Simulation summary

When Cu2Nb (Immm) is calculated with DFT (r2SCAN), the volume of the conventional unit cell is 82.47 Å³ and the number of formula units Z is 2.